Computed values

Cu2FeF4 (P4122) was studied in PBE+U, where its net moment per formula unit equals 0.00 μB.
Cu2ZnNiO5 (No. 8) was studied in r²SCAN+U (remark: the magnetic order is undecided), where its magnetic moment equals 0.53 μB per formula unit.
Within GGA-PBE, PbInTe2 (No. 166) is found to have a total magnetic moment per formula unit of 0.00 μB.
Within WC, Gd3GaO (No. 221) (remark: not the ground state) is found to have a net moment per formula unit of 21.26 μB.
GdPtSi (Pnma) was studied in r²SCAN, where its net moment equals 0.00 μB/formula unit.
NiSc6S6 (No. 148) was studied in r²SCAN (remark: the magnetic order is undecided), where its magnetic moment per formula unit equals 2.02 μB.
Within HISS, URu2Si2 (No. 139) (remark: not the ground state) is found to have a magnetic moment of 0.00 μB/formula unit.
Within r²SCAN, YZn2Ga2 (No. 139) is found to have a total magnetic moment of 0.00 μB per formula unit.
Within GGA-PBEsol, Cu2As2O7 (C2/m) (remark: other calculations of this phase find no net moment) is found to have a total spin moment per formula unit of 1.75 μB.
Within r²SCAN, Os2AlSi (No. 225) is found to have a net moment of 0.00 μB/formula unit.
Within r²SCAN, Zr2Cr4Zn3C3 (C2/c) is found to have a net moment per formula unit of 0.00 μB.
Ti2Cd4O (P-3m1) was studied in r²SCAN, where its total spin moment equals 0.00 μB/formula unit.
PtAg2 (No. 164) was studied in r²SCAN, where its magnetic moment equals 0.00 μB/formula unit.
Sc3MgO (Pm-3m) was studied in r²SCAN, where its magnetic moment equals 0.00 μB per formula unit.
NaCd3SbO6 (No. 167) was studied in r²SCAN, where its magnetic moment equals 0.00 μB per formula unit.
TiSi (P213) was studied in r²SCAN, where its net moment equals 0.00 μB/formula unit.
Within r²SCAN, Sr2Ir2Ge (No. 15) is found to have a net magnetic moment of 0.00 μB per formula unit.
Within r²SCAN+rVV10, Lu2O2(SeO3) (Cc) is found to have a magnetic moment of 0.00 μB/formula unit.
LaMoN3H2 (No. 99) was studied in r²SCAN (remark: the magnetic order is undecided), where its net magnetic moment equals 0.34 μB/formula unit.
Co3In2P4 (No. 6) was studied in r²SCAN+rVV10 (remark: the magnetic order is undecided), where its total spin moment equals 0.5 μB/formula unit.
Within MS0, UAsTe (P4/nmm) is found to have a total magnetic moment of 2.49 μB/formula unit.
rutile nickel difluoride (No. 136) was studied in GGA-PBEsol, where its magnetic moment equals 0.00 μB per formula unit.
Ti2Mn2VFeAl2 (No. 115) was studied in GGA-PBEsol (remark: doubtful; another spin order may be lower), where its magnetic moment equals 0.66 μB/formula unit.
V2TiMoO8 (No. 71) was studied in HSE (remark: another spin order may be lower), where its total spin moment equals 4.00 μB/formula unit.